Computed values

compound, symmetry, system, functional, remark, result
amorphous Ag–Te (21 at.% Ag and 79 at.% Te), -, -, r²SCAN+rVV10, a learned potential made the glass, ρ 6.543 g/cm³; Young's modulus (Y) 28.023 GPa; average number of nearest neighbors per atom 3.571; bond length (mean) 2.878 angstrom; per-atom formation energy 0.068 eV per atom
hexagonal HfTi2C2, P6_3/mmc, -, rSCAN, -, average DOS within approximately ±0.2 eV of the Fermi level 0.368 states/eV per atom
rhombohedral K4BeP2, R-3m, native phosphorus interstitial (P_i), r²SCAN+rVV10 with HSE06 band edges, further charges may be stable, number of unpaired electrons (q = 0) 1
V4AuC2S, P-6m2, -, DFT-r2SCAN, -, "CIELAB lightness 81; CIELAB a* -1; b* (CIELAB color) 4; CIE 1976 a,b chroma 5"
hexagonal Ti4InSnN2, P-6m2, -, DFT-r2SCAN, -, titanium 3d occupation number per atom 2.8; Ti 3d-band center vs. EF (occupied states) -2.61 eV; indium 5s occupation number per atom 1.1; In 5s-band center vs. EF (occupied states) -5.97 eV; indium 5p occupation number per atom 2.3; In 5p-band center vs. EF (occupied states) -3.29 eV
Mn2AlC, P63/mmc, -, DFT-r2SCAN, -, maximum atomic magnetic moment μ_max 2.34 μB; magnetisation μ0M 0.00 T; absolute DOS spin polarization at EF 0.00 %; energy advantage of parallel spin alignment over the best alternative arrangement -31 meV per magnetic atom
monoclinic Sr2SnF8, C2/m, -, DFT-PBEsol, -, ΔEf -3.31 eV per atom
Al0.933B0.067N, P63mc, random alloy, DFT-r2SCAN, -, avg. NN spacing (Al–N) 1.89 angstrom; avg. NN spacing (B–N) 1.67 angstrom